| compound | space group | functional | remark | total magnetic moment per formula unit [μB] |
|---|---|---|---|---|
| RuCo | No. 65 | DFT (r2SCAN) | another spin order may be lower | 3.23 |
| MgNiSn2O6 | R3 | r2SCAN+rVV10 | another spin order may be lower | 2.0 |
| MnFe2Ni9 | No. 123 | DFT-PBE | - | 14.47 |
| MnPt2PdCo2 | P4mm | rVV10 | another spin order may be lower | 6.92 |
| MnFe2Ni | No. 99 | DFT-PBEsol | another spin order may be lower | 7.57 |
| YPtAl5 | No. 123 | DFT (r2SCAN) | - | 0.00 |
| CuBr2Cl4 | No. 12 | DFT-PBE | - | 0.00 |
| Sr3LaCr2O8 | No. 38 | r2SCAN+U | - | 0.00 |
| CaMgAmNbO6 | No. 7 | DFT (r2SCAN) | - | 6.0 |
| K7AsS2 | No. 74 | HSE06+D3 | - | 0.00 |
| Sb2AsSe | No. 8 | r2SCAN+rVV10 | - | 0.00 |
| Zr10MoBi5 | No. 97 | DFT (r2SCAN) | - | 0.00 |
| LiGe3P3 | No. 83 | r2SCAN+rVV10 | - | 0.00 |
| Rh7B3 | No. 186 | revTPSS | - | 0.00 |
| BaGaN | No. 129 | r2SCAN+rVV10 | - | 0.00 |
| Mg14CdAl | P-6m2 | DFT (r2SCAN) | - | 0.00 |
| Y4As3Te | No. 221 | DFT (r2SCAN) | - | 0.00 |
| MnGeO2 | Cmc21 | hybrid DFT (HSE06) | - | 0.00 |
| Cd4Cr6O13 | No. 217 | DFT (r2SCAN) | another spin order may be lower | 17.9 |
| Zr4CoSe8 | No. 12 | DFT-PBEsol | another spin order may be lower | 1.46 |
| BaHg2Tl6 | No. 123 | r2SCAN+rVV10 | - | 0.00 |
| HfZr4N5 | R-3m | DFT-PBEsol | - | 0.00 |
| Mo3Mn3C | Fd-3m | DFT (r2SCAN) | - | 2.89 |
| CsNp2F7 | Amm2 | r2SCAN+U | - | 0.00 |
| Fe4PdPt3 | No. 21 | DFT-PBEsol | another spin order may be lower | 12.93 |
| Co4Ga | No. 2 | DFT (r2SCAN) | - | 6.8 |
| Pd2CoNiO4 | No. 10 | optB88-vdW | another spin order may be lower | 0.82 |
| CuIn2GeO6 | No. 12 | DFT (r2SCAN) | - | 0.00 |
| BaWO4 | Cmc21 | DFT (r2SCAN) | - | 0.00 |
| ZrMnAl | No. 38 | r2SCAN+rVV10 | the magnetic order is undecided | 1.14 |
| Ca5Rh2Bi | I4/mcm | DFT (r2SCAN) | - | 0.34 |
| m-GaTe | - | r2SCAN+rVV10 | - | 0.00 |